First-principles data

monoclinic Cu<sub>2</sub>HgSiTe<sub>2</sub>S<sub>2</sub> (space group C2), temperature: 300, mass of: S, mass: 79.0
functional: Boltzmann equation in r2SCAN+rVV10, with S's mass set to 79
average lattice thermal conductivity at 300 K (BTE, r2SCAN) with the atomic mass of one element changed: 1.39 W m-1 K-1
phonon thermal conductivity κ<sub>ph</sub> in the highest-κ direction at 300 K, from the Boltzmann equation with r2SCAN and a modified mass for one element: 1.64 W m-1 K-1
κ<sub>lat</sub> along the lowest-conductivity axis (T = 300 K, BTE, r²SCAN, mass of one atomic species changed): 1.11 W m-1 K-1
ratio of κ<sub>ph</sub> along the most conductive direction to that along the least conductive at 300 K with one element assigned a different mass (Boltzmann transport, r²SCAN meta-GGA): 1.48
isotopically pure average lattice thermal conductivity at 300 K (r2SCAN, BTE, one element's mass changed): 1.40 W m-1 K-1
average phonon linewidth-to-frequency ratio at 300 K from the r2SCAN Boltzmann transport equation with the mass of one element modified: 3.22 %